DFT results

[DFT-PBE] MnCo3 (space group Cmmm, No. 65): cell volume = 90.74 Å³, number of atoms in the cell = 8
[r2SCANh] GaSiSb (space group P4_12_12, No. 92): volume of the unit cell = 625.9 Å³, number of formula units Z = 8
[GFN1-xTB (tight binding)] Mo3NbS5Se3 (space group P3m1, No. 156) (remark: doubtful: it relaxed to a cell whose proportions differ from the given one's by over 8%): unit cell volume = 217.0 Å³, number of atoms in the cell = 12
[DFT (r2SCAN)] Ca4IrPd (space group C2/c, No. 15): volume of the conventional unit cell (24 atoms) = 654.2 Å³, volume per atom = 27.26 Å³
[DFT-PBE] Zr3WO8 (space group P1, No. 1): unit cell volume (12 atoms) = 139.6 Å³
[MACE-MPA-0 (machine-learned potential)] CuCo (space group P-6m2, No. 187): cell volume (Z = 1) = 22.88 Å³
[hybrid DFT (HSE06)] LuScFe4C4 (space group F222, No. 22): volume of the unit cell = 413.2 Å³, number of atoms in the cell = 40
[DFT-PBEsol] Ca2CrO4 (space group I4/mmm, No. 139): unit cell volume = 160.0 Å³, number of formula units Z = 2
[DFT-PBEsol] Zr2Ti2AsSb (space group I4mm, No. 107): volume of the unit cell = 223.0 Å³, number of atoms in the cell = 12, volume per atom = 18.58 Å³
[PET-OMat-S (machine-learned potential)] Fe6AlSbN2 (space group Fm-3m, No. 225): unit cell volume = 434.6 Å³, number of atoms in the cell = 40
[DFT (r2SCAN)] Tl2GeTa2O4(BO4)(AsO4) (space group P2_12_12_1, No. 19): cell volume = 1045 Å³, number of formula units Z = 4
[DFT (r2SCAN)] β-SrSi2: conventional cell volume (12 atoms) = 273.3 Å³